Within r2SCAN+SOC, mobile electrons in alpha-magnesium bismuthide (remark: The undoped crystal's own electrons and holes change the coefficient by 10 μV/K or more up to 10²⁰ per cm³ at 300 K, up to 10²⁰ at 600 K and up to 10²⁰ at 900 K, and the second set's often at heavier doping and lower temperature too. Those values hang on the overlap, and on giving electrons and holes the same relaxation time. r2SCAN can close a real gap. HSE06 gives these bands no gap) is found to have a Seebeck coefficient at 300 K (doping 1e+18 per cm³) of -49 μV/K, a Seebeck coefficient at 300 K (doping 1e+19 per cm³) of -50 μV/K, a Seebeck coefficient at 300 K (doping 1e+20 per cm³) of -55 μV/K and a Seebeck coefficient at 300 K (doping 1e+21 per cm³) of -32 μV/K. Within r2SCAN+SOC, mobile electrons in thallium metaphosphate (TlPO3) in No. 14 is found to have a Seebeck coefficient at 300 K (doping 1e+18 per cm³) of -498 μV/K, a Seebeck coefficient at 300 K (doping 1e+19 per cm³) of -302 μV/K, a Seebeck coefficient at 300 K (doping 1e+20 per cm³) of -126 μV/K and a Seebeck coefficient at 300 K (doping 1e+21 per cm³) of -20 μV/K. Mobile electrons in BaZnBi2 in No. 139 was studied in r2SCAN+SOC (remark: The undoped crystal's own electrons and holes change the coefficient by 10 μV/K or more up to 10²⁰ per cm³ at 300 K, up to 10²¹ at 600 K and up to 10²¹ at 900 K, and the second set's often at heavier doping and lower temperature too. Those values, of which some even have their sign reversed, hang on the overlap, and on giving electrons and holes the same relaxation time. r2SCAN can close a real gap. HSE06 gives these bands no gap), where its Seebeck coefficient at 300 K (doping 1e+18 per cm³) equals 31 μV/K, its Seebeck coefficient at 300 K (doping 1e+19 per cm³) equals 30 μV/K, its Seebeck coefficient at 300 K (doping 1e+20 per cm³) equals 16 μV/K and its Seebeck coefficient at 300 K (doping 1e+21 per cm³) equals -61 μV/K. Mobile electrons in ordered Mg0.5Zn0.5Se in No. 160 was studied in HSE06+SOC, where its Seebeck coefficient at 300 K (doping 1e+18 per cm³) equals -264 μV/K, its Seebeck coefficient at 300 K (doping 1e+19 per cm³) equals -100 μV/K and its Seebeck coefficient at 300 K (doping 1e+20 per cm³) equals -26 μV/K. Within HSE06+SOC, valence-band holes in HfGeTe4 in No. 36 is found to have a Seebeck coefficient at 300 K (doping 1e+18 per cm³) of 363 μV/K, a Seebeck coefficient at 300 K (doping 1e+19 per cm³) of 180 μV/K, a Seebeck coefficient at 300 K (doping 1e+20 per cm³) of 64 μV/K and a Seebeck coefficient at 300 K (doping 1e+21 per cm³) of 29 μV/K. Holes in SrMgSn in Pnma was studied in HSE06+SOC, where its Seebeck coefficient at 300 K (doping 1e+18 per cm³) equals -16 μV/K, its Seebeck coefficient at 300 K (doping 1e+19 per cm³) equals 26 μV/K, its Seebeck coefficient at 300 K (doping 1e+20 per cm³) equals 54 μV/K and its Seebeck coefficient at 300 K (doping 1e+21 per cm³) equals 22 μV/K. Electrons in GaGeAsS in P3m1 was studied in HSE06+SOC, where its Seebeck coefficient at 300 K (doping 1e+18 per cm³) equals -465 μV/K, its Seebeck coefficient at 300 K (doping 1e+19 per cm³) equals -288 μV/K, its Seebeck coefficient at 300 K (doping 1e+20 per cm³) equals -149 μV/K and its Seebeck coefficient at 300 K (doping 1e+21 per cm³) equals -52 μV/K. Holes in AgGaOS in P21/c was studied in r2SCAN+SOC (remark: The undoped crystal's own electrons and holes change the coefficient by 10 μV/K or more up to 10¹⁸ per cm³ at 900 K, and the second set's often at heavier doping and lower temperature too. Those values hang on the gap, and on giving electrons and holes the same relaxation time. r2SCAN usually makes a gap too narrow. HSE06 gives these bands a gap of 1.91 eV), where its Seebeck coefficient at 300 K (doping 1e+18 per cm³) equals 716 μV/K, its Seebeck coefficient at 300 K (doping 1e+19 per cm³) equals 517 μV/K, its Seebeck coefficient at 300 K (doping 1e+20 per cm³) equals 321 μV/K and its Seebeck coefficient at 300 K (doping 1e+21 per cm³) equals 136 μV/K.